Simulation summary

We ran r2SCAN meta-GGA on GeSi6Sn5 (Cm) and found that its density of states N(E) averaged over approximately E_F ± 0.4 eV is 0.091 states/eV per atom.
We ran HISS+SOC on Nb2SSeTe2 (P3m1) and found that its density of states N(E) averaged over approximately E_F ± 0.4 eV is 0.466 states/eV per atom.
We ran r2SCAN+D3(BJ)-ATM+SOC on a neutral Ta vacancy defect (VTa) (site 1 of 2) in AlMoN2Ta2 (P4/nmm) (48-atom cell) and found that its density of states N(E) averaged over approximately E_F ± 0.4 eV is 0.303 states/eV per atom.
When CoNi3Si8 (Pm-3m) (-2.25% uniaxial strain along [110]) is calculated with GGA-PBEsol, the density of states N(E) averaged over approximately E_F ± 0.4 eV is 0.173 states/eV per atom, the strain energy per atom is 4.454 meV per atom and the σ_uniaxial (tensile > 0) is -4.967 GPa.
We ran GGA-PBEsol on Au4Mg2Ni (I4/mmm) and found that its density of states N(E) averaged over approximately E_F ± 0.4 eV is 0.312 states/eV per atom.
We ran r2SCAN+SOC on LaO2SbY (I4mm) and found that its density of states N(E) averaged over approximately E_F ± 0.4 eV is 0.156 states/eV per atom.
When a Zr dopant on a Ti site (ZrTi) (site 2 of 3) in Co4MoTi5 (P4/mmm) (1 in 20) is calculated with HSE06 hybrid DFT, the density of states N(E) averaged over approximately E_F ± 0.4 eV is 0.673 states/eV per atom.
When CCoSc (P4_2/mmc) (spins alternating (110) planes) is calculated with r2SCAN+SOC, the density of states N(E) averaged over approximately E_F ± 0.4 eV is 0.449 states/eV per atom and the maximum on-site orbital magnetic moment (absolute value) is 0.039 μ_B.
When HfPt3Se10Sn (P3m1) (at 1.5 GPa) is calculated with r2SCAN+D3(BJ), the density of states N(E) averaged over approximately E_F ± 0.4 eV is 0.152 states/eV per atom.
When a Ni dopant on a Cu site (NiCu) in BaCuSn (P6_3/mmc) (1 in 8) is calculated with GGA-PBEsol, the density of states N(E) averaged over approximately E_F ± 0.4 eV is 0.758 states/eV per atom.
We ran vdW-DF-cx on a Pd dopant on an Ag site (PdAg) (4-fold site) in Ag3Bi4InSr2 (C222) (1 in 9) and found that its density of states N(E) averaged over approximately E_F ± 0.4 eV is 0.321 states/eV per atom.
We ran r2SCAN+SOC on P substituting for Se in CuAl2Se4 (P-42m) (1 in 16) and found that its density of states N(E) averaged over approximately E_F ± 0.4 eV is 0.438 states/eV per atom.
When CuGeNiZn2 (P2/c) (2 + 2 superlattice) is calculated with optB88-vdW, the density of states N(E) averaged over approximately E_F ± 0.4 eV is 0.265 states/eV per atom.
We ran GGA-PBEsol on V substituting for Ti in TiNi2ZnAl4 (I4/mmm) (1 in 4) (remark: doubtful: it relaxed to a cell whose proportions differ from the given one's by over 8%) and found that its density of states N(E) averaged over approximately E_F ± 0.4 eV is 0.397 states/eV per atom.
We ran GGA-PBEsol on As4Se3O4 (Amm2) and found that its density of states N(E) averaged over approximately E_F ± 0.4 eV is 0.100 states/eV per atom.
When the neutral Li interstitial (Li_{i}) in C2Ge5Si5 (P1) (48-atom cell) is calculated with r2SCAN meta-GGA, the density of states N(E) averaged over approximately E_F ± 0.4 eV is 0.103 states/eV per atom.
We ran r2SCAN meta-GGA on a neutral Ti vacancy defect (VTi) (site 4 of 4) in BiInTi6 (Amm2) (32-atom cell) (remark: doubtful: the average over energy may be far from the value at the Fermi level itself, and can even change the other way) and found that its density of states N(E) averaged over approximately E_F ± 0.4 eV is 1.164 states/eV per atom.
We ran OFR2 on BaCaFeO5Sr (Imm2) and found that its density of states N(E) averaged over approximately E_F ± 0.4 eV is 0.287 states/eV per atom and its DOS spin polarization near E_F is -67.76 %.
We ran LDA (VWN) on Pb3Rh2Sn (Pn-3m) (remark: doubtful) and found that its density of states N(E) averaged over approximately E_F ± 0.4 eV is 0.532 states/eV per atom.
When Sr3Ca3CoCu2Al3 (Cm) (at 2 GPa) is calculated with SG4, the density of states N(E) averaged over approximately E_F ± 0.4 eV is 0.865 states/eV per atom.
We ran GGA-PBEsol on AuPdTi8Zn2 (I4/mmm) and found that its density of states N(E) averaged over approximately E_F ± 0.4 eV is 0.748 states/eV per atom, its G_Hill is 55.91 GPa, its Young's modulus (Voigt–Reuss–Hill average) is 147.6 GPa, its elastic stiffness constant C11 is 201.8 GPa, its elastic stiffness constant C12 is 82.57 GPa and its elastic stiffness constant C13 is 125.8 GPa.
When Mo3S7TaTe (P3m1) is calculated with DFT-LDA, the density of states N(E) averaged over approximately E_F ± 0.4 eV is 0.231 states/eV per atom.
We ran optB88-vdW on CaAuIn2 (Cmcm) and found that its density of states N(E) averaged over approximately E_F ± 0.4 eV is 0.341 states/eV per atom.
When AuCu3-type Al3Pu (+3% biaxial strain in the (001) plane) is calculated with rVV10, the density of states N(E) averaged over approximately E_F ± 0.4 eV is 1.157 states/eV per atom, the strain energy per atom is 16.75 meV per atom and the average in-plane normal stress (+ tensile, − compressive) is 4.226 GPa.
When a P dopant on a Se site (PSe) (site 3 of 3) in Mo3S5Se3Ti (P3m1) (1 in 9) is calculated with rev-vdW-DF2, the density of states N(E) averaged over approximately E_F ± 0.4 eV is 0.296 states/eV per atom.
When B5Ir3Mo2 (Imm2) is calculated with rMS-RPBEl, the density of states N(E) averaged over approximately E_F ± 0.4 eV is 0.348 states/eV per atom.
We ran BEEF-vdW on AuCu (Pm-3m) and found that its density of states N(E) averaged over approximately E_F ± 0.4 eV is 0.286 states/eV per atom.
When MgCrFe2B4 (Pmmm) is calculated with DFT-LDA, the density of states N(E) averaged over approximately E_F ± 0.4 eV is 0.570 states/eV per atom, the DOS spin polarization near E_F is -2.85 % and the largest local magnetic moment (spin contribution) is 1.006 μ_B.
We ran r2SCAN+SOC on Hf2V3Rh (R-3m) (remark: doubtful: the average over energy may be far from the value at the Fermi level itself, and can even change the other way) and found that its density of states N(E) averaged over approximately E_F ± 0.4 eV is 0.798 states/eV per atom.
When Ir6NbW (P-3m1) is calculated with r2SCAN meta-GGA, the density of states N(E) averaged over approximately E_F ± 0.4 eV is 0.454 states/eV per atom.
We ran GGA-PBEsol on Al3Ga3Ni2Ru4 (I4/mmm) and found that its density of states N(E) averaged over approximately E_F ± 0.4 eV is 0.582 states/eV per atom, its G_Hill is 99.23 GPa, its Young's modulus (Voigt–Reuss–Hill average) is 256.1 GPa, its highest phonon frequency at q = 0 for the cell used in the calculation is 326.0 cm^-1, its enthalpy of mixing ΔH_mix from the P4/mmm end members Ru2NiAl3 and Ru2NiGa3 is -1.186 meV per atom and its VRH Poisson's ratio is 0.290.
We ran HSE06 hybrid DFT on C6HfTa5 (C2/m) (remark: doubtful) and found that its density of states N(E) averaged over approximately E_F ± 0.4 eV is 0.226 states/eV per atom.